{"formula": "Ag1 Ca1 Sb1", "sg": "P6₃mc", "xc": "r2SCANh", "calculated E_g [eV]": 0.8}
{"formula": "K1 Mn6 O18 Sr5", "sg": "P6₃/mcm", "xc": "r2SCAN+U", "calculated E_g [eV]": 0.0}
{"formula": "Co2 Ga7 Mg3", "sg": "C2/c", "xc": "revTPSS", "calculated E_g [eV]": 0.0}
{"formula": "I1 Li6 O5 P1", "sg": "F4̄3m", "xc": "r²SCAN", "calculated E_g [eV]": 6.2}
{"formula": "Cs1 Cu1 H2", "sg": "R3̄m", "xc": "r²SCAN", "calculated E_g [eV]": 0.4}
{"formula": "Mn1 S4 Sn1", "sg": "P2/m", "case": "two-dimensional crystal, N = 2 layers", "xc": "HSE06", "remark": "doubtful", "calculated E_g [eV]": 0.8}
{"formula": "Ba2FeNi2N2", "sg": "Cmce", "xc": "HSE06", "calculated E_g [eV]": 0.0}
{"formula": "RbCdBr₃ (rubidium cadmium bromide)", "sg": "Pnma", "xc": "r2SCAN+rVV10", "calculated E_g [eV]": 3.5}
{"formula": "NdRh6Ge4", "sg": "P-6m2", "case": "at 8 GPa", "xc": "PBEsol", "remark": "4f levels left out", "calculated E_g [eV]": 0.0}
{"formula": "Co1 Pd1", "case": "thin film exposing the (101̄0) face, film thickness ~9 Å, {211}-oriented with respect to the parent cubic axes, Ir in place of the outermost Pd", "xc": "HSE06", "calculated E_g [eV]": 0.0}
{"formula": "F6 K1 W1", "sg": "Immm", "xc": "HSE06", "calculated E_g [eV]": 2.0}
{"formula": "Eu1 F7 K3", "sg": "Cm", "xc": "HSE06", "calculated E_g [eV]": 1.1}